| formula | symmetry | case | observed | method | remark | result |
|---|---|---|---|---|---|---|
| Mg$_{3}$MnPd$_{4}$ | P4/mmm, #123 | - | - | r²SCAN + SOC | - | orbital moments (spins along a, Pd) 0.007 μB; orbital moments (spins along b, Pd) 0.007 μB |
| Ni$_{5}$GeSn | P4/mmm, #123 | - | - | PET-OMat-S (machine-learned potential) | - | lowest optical phonon at the zone centre (negative if imaginary) 109.5 cm⁻¹ |
| Ca$_{2}$MoO$_{5}$ | C2, #5 | - | - | DFT-r2SCAN | signs depend on the cell's orientation | piezoelectric strain coefficient (d14) -3.5 pC/N; piezoelectric strain coefficient (d16) -1.2 pC/N; piezoelectric strain coefficient (d21) -3.1 pC/N; piezoelectric strain coefficient (d22) 11.1 pC/N; piezoelectric strain coefficient (d23) -4.3 pC/N; piezoelectric strain coefficient (d25) -2.3 pC/N |
| rutile-type ruthenium dioxide | - | [100], [001] shear strain component = +1.12% | - | DFT-HSE06 | - | density of states within about 0.2 eV of the Fermi level 0.193 states/eV per atom |
| BaRhIrO$_{6}$ | P312, #149 | for T = 300 K | - | DFT-r2SCAN | - | frequency below which heat is carried in 100 nm grains (50%) 67 cm-1; frequency below which heat is carried in 100 nm grains (90%) 252 cm-1 |
| Cs$_{2}$Th$_{2}$S$_{5}$ | Cmce, #64 | - | - | r²SCAN + SOC | - | valence spin splitting 0.00 meV; valence spin splitting coefficient α 0.00 eV Å; conduction spin splitting 0.00 meV; conduction spin splitting coefficient α 0.00 eV Å |
| MnB2 | P63/mmc | on the lattice of WB2 | - | SevenNet-l3i5 (machine-learned potential) | - | lowest optical phonon at the zone centre (negative if imaginary) -234.2 cm⁻¹ |
| CuAl$_{2}$CrTi$_{2}$S$_{8}$ | Cm, #8 | for T = 600 K | - | DFT-r2SCAN | - | lattice thermal conductivity 3.8 W/(m K); isotopically pure lattice thermal conductivity 3.9 W/(m K); lattice thermal conductivity in 100 nm grains 2.4 W/(m K); lattice thermal diffusivity 1.7 mm²/s; isochoric heat capacity 2.23 MJ/(m³ K); heat capacity weighted anharmonic linewidth percent of frequency 2.8 |
| interface between Ho and InGaP$_{2}$ (001) | - | - | - | r²SCAN with HSE06 band edges | this method failed a lab check: a barrier's change between two contacts on one III–V crystal; this method failed a lab check: a barrier's change between two nitrides or other such compounds on Si or Ge; 4f levels left out | electron barrier 0.273 eV; hole barrier 1.46 eV |
| Ba$_{2}$Pt$_{4}$Ge$_{3}$Sb | P-4m2, #115 | - | - | DFT-r2SCAN | - | mean Bader basin volume (Ba) 23.8 Å³; mean Bader basin volume (Pt) 24.3 Å³; mean Bader basin volume (Ge) 17.2 Å³; mean Bader basin volume (Sb) 21.2 Å³ |
| C4H6Cl4Cu4N4 | P21/c | - | - | r²SCAN+rVV10 | - | mean Bader charge (Cu) 0.75 e; mean Bader charge (C) 0.55 e; mean Bader charge (N) -0.76 e; mean Bader charge (H) 0.07 e; mean Bader charge (Cl) -0.64 e |
| Dy3CuSnSe7 (dysprosium copper tin selenide) | P63 | 600 K | - | DFT-r2SCAN | - | median free path (heat carriers) 5.3 nm; median speed (heat carriers) 1.6 km/s; median lifetime (heat carriers) 3.3 ps |
| SrMgAgAu2 | I-4m2 | - | - | DFT-r2SCAN | - | wavelength (dip in reflectance) 610 nm; reflectance (dip in reflectance) 63 % |
| GeSi$_{2}$As$_{3}$ | C2/m, #12 | - | - | r²SCAN+rVV10 shifted to the HSE06 gap | - | calculated onset above band gap 0.47 eV; onset of direct absorption at 10 per μm 2.56 eV; direct absorption at 589 nm 2.8 per μm; efficiency of an ideal solar cell 0.5 μm thick by direct absorption 20.4 % |
| K$_{2}$Po(OH)$_{6}$ | R-3, #148 | - | - | r²SCAN shifted to the HSE06 gap + SOC | - | refractive index at long wavelengths 1.80; electronic permittivity 3.23; refractive index at 589 nm 1.86; birefringence at long wavelengths 0.007; birefringence at 589 nm 0.014; Abbe number 14 |
| CsGeB3O7 | Pna21 | - | band gap 5.76 eV | DFT-HSE06 | - | calculated band gap 6.72 eV |
| Ca2Pd8As | Amm2 | - | - | DFT-r2SCAN | metallic, and in good metals electrons carry most of the heat | bulk over shear modulus 3.11; longitudinal sound speed 4.48 km/s; transverse sound speed 2.13 km/s; mean sound speed 2.39 km/s; Debye temperature 270 K; minimum lattice thermal conductivity 0.70 W/(m K) |
| Zr$_{3}$AuIn$_{2}$(001) surface | P4/mmm, #123 | Zr-terminated, with Au beneath and, on the other side, In-terminated, with Zr and In beneath | - | DFT-r2SCAN | - | mean surface energy 1.87 J/m²; mean tensile surface stress averaged over directions 1.4 N/m |
| KNaCmF$_{6}$ | P-3, #147 | - | - | DFT-r2SCAN | - | electron density of states mass 4.7 m_e; effective density of conduction states at 300 K 2.6e+20 per cm³; distance to the next conduction band of its spin 0.00 eV; distance to the conduction bottom of the other spin 3.01 eV; hole mass 15 m_e; hole density of states mass 9.2 m_e |
| a-Zr-La-O-N (cation ratio Zr:La = 92:8, N/(N+O) = 0.12) | - | - | - | r²SCAN+rVV10 | a learned potential made the glass | Cahill-Pohl minimum thermal conductivity at 300 K 1.1 W/(m K); Cahill-Pohl minimum thermal conductivity at high temperature 1.2 W/(m K); longitudinal speed of sound 5.97 km/s; transverse speed of sound 3.07 km/s |
| La2Pd3AuAl4 | P-4m2 | - | - | DFT-r2SCAN | - | states at the Fermi level 0.70 per eV per atom |
| BaSrCu$_{2}$P$_{2}$ | P-3m1, #164 | - | - | PET-OMAD-S (machine-learned potential) | - | shear modulus (Hill average) 41.74 GPa; Young's modulus (Hill average) 102.9 GPa; elastic constant C11 133.1 GPa; elastic constant C12 34.76 GPa; elastic constant C13 38.13 GPa; elastic constant C33 95.09 GPa |
| NaLi2AsSe4 | I-42m | - | - | r²SCAN+rVV10 | - | energy above hull 9 meV/atom; cohesive energy 3.12 eV/atom; density 3.74 g/cm³ |
| HfTiRuIr | F-43m | - | - | DFT-r2SCAN | - | states at the Fermi level 0.76 per eV per atom |